DFT results

With HSE06 with spin-orbit coupling where it matters, averaged at 300 K, over all directions, we obtain for CuBS2 [I-42d] an average hole effective mass (HSE06) of 0.91 m₀.
Calculations on As$_4$Cd$_2$SiSn [I-4] with HSE06 with spin-orbit coupling where it matters, averaged at 300 K, over all directions yield an average hole effective mass (HSE06) of 0.44 m₀.